First-principles data

Calculations on CdPbTe₂ (space group P3m1) with DFT-LDA yield a unit cell volume (4 atoms) of 150.6 Å³ and a volume per atom of 37.65 Å³.
Calculations on Ti4Nb2Ga3C3 (space group C2/c) with r2SCAN meta-GGA yield a unit-cell volume of 663.8 Å³ and a number of atoms in the cell of 48.
Calculations on MoP (space group P-6m2) with r2SCAN meta-GGA yield a unit cell volume of 28.87 Å³ and a number of atoms in the cell of 2.
With r²SCAN+rVV10, we obtain for C₁₉H₁₆ClRh (space group C2) a volume of the conventional unit cell of 1481 Å³ and a number of atoms in the cell of 148.
With r2SCAN meta-GGA, we obtain for Zn₄Pt₂La (space group P4₂/mnm) a unit-cell volume of 246.0 Å³ and a number of formula units Z of 2.
With PET-MAD-S 1.6 (machine-learned potential), we obtain for PbSiGe₂ (space group P3m1) a volume of the conventional unit cell (Z = 3) of 317.7 Å³.
With PET-OMAD-S (machine-learned potential), we obtain for IrLaGe (space group P6₃/mmc) a cell volume (6 atoms) of 131.5 Å³ and a volume per atom of 21.92 Å³.
Calculations on PaAuO₄ (space group I4/mcm) with r2SCAN meta-GGA yield a volume of the unit cell (Z = 4) of 307.0 Å³ and a volume per atom of 12.79 Å³.
With DFT (PBE), we obtain for NiPdGe₂ (space group Pmn2₁) a unit-cell volume (8 atoms) of 122.0 Å³.
Calculations on ordered GaP₀.₅Sb₀.₅ (space group Cm) with DFT (PBEsol) yield a volume of the conventional unit cell (16 atoms) of 383.3 Å³.
With DFT (PBEsol), we obtain for AlIn₄P₂Sb₃ (space group C2) a unit cell volume of 582.0 Å³ and a number of formula units Z of 2.
With r2SCAN meta-GGA, we obtain for Ru₈Ti₅Ge₃ (space group Pm3̄m) a unit-cell volume (16 atoms) of 223.4 Å³.
Calculations on AlBN₂ (space group Pmma) with rev-vdW-DF2 yield a cell volume V of 93.37 Å³, a number of atoms in the cell of 8 and a volume per atom of 11.67 Å³.
With r²SCAN+rVV10, we obtain for Co3PtNi2 (space group P2/m) a unit cell volume of 69.26 Å³ and a number of formula units Z of 1.
Calculations on WNbN₂Cl₂ (space group Cm) with PBE+D3(BJ) yield a unit-cell volume (12 atoms) of 180.9 Å³.
With r2SCAN meta-GGA, we obtain for InSrPbSbO₆ (space group F4̄3m) a volume of the unit cell (Z = 4) of 545.5 Å³ and a volume per atom of 13.64 Å³.
Calculations on NaVO2F2 (space group P21) with r2SCAN meta-GGA yield a unit cell volume of 151.8 Å³ and a number of atoms in the cell of 12.
Calculations on Si with AM05 yield a unit-cell volume (8 atoms) of 160.7 Å³.
Calculations on Cu₂SrO₃ (space group Cmmm) with DFT (PBE) yield a unit-cell volume (Z = 2) of 165.4 Å³.
Calculations on ordered Sn₀.₅Ge₀.₅AsSe (space group Pnna) with DFT-LDA yield a unit cell volume (24 atoms) of 617.1 Å³ and a volume per atom of 25.71 Å³.
Calculations on Sr6TaO8 (space group Fm-3m) with DFT (PBEsol) yield a unit cell volume (Z = 4) of 1030 Å³.
With DFT (PBEsol), we obtain for ThIrPd2 (space group P4/mmm) a volume of the unit cell of 141.3 Å³ and a number of atoms in the cell of 8.
With HSE06 hybrid DFT, we obtain for La2LuCl9 (space group P63) a volume of the conventional unit cell of 768.2 Å³ and a number of formula units Z of 2.
With r2SCAN meta-GGA, we obtain for LuNiOsSi2 (space group I-4m2) a volume of the conventional unit cell of 152.3 Å³ and a number of formula units Z of 2.